First-principles data

We ran r2SCAN+rVV10 on monoclinic (C6H8N4)Cl2 (C2/m, #12) and found that its bulk elastic modulus is 16 GPa.

When monoclinic Sc5O7 (C2/m, #12) is calculated with r²SCAN, the bulk elastic modulus is 193 GPa.

We ran SevenNet-l3i5 (machine-learned potential) on tetragonal ZrNbCN (P4mm, #99) and found that its bulk elastic modulus is 251 GPa.

We ran r²SCAN on trigonal YZr2N3 (P-3m1, #164) and found that its bulk elastic modulus is 231 GPa.

When SmB2C2 (P4/mbm) is calculated with r²SCAN, the bulk elastic modulus is 183 GPa.

We ran r²SCAN on tetragonal Sc2CuN (P4/nmm, #129) and found that its bulk elastic modulus is 134 GPa.

When monoclinic Sr2Bi2O5 (P21/m, #11) is calculated with r²SCAN, the bulk elastic modulus is 50 GPa.

When cubic LiVOsSn (F-43m, #216) (lattice fixed to that of LiNbOsSn) is calculated with r²SCAN, the bulk elastic modulus is 124 GPa.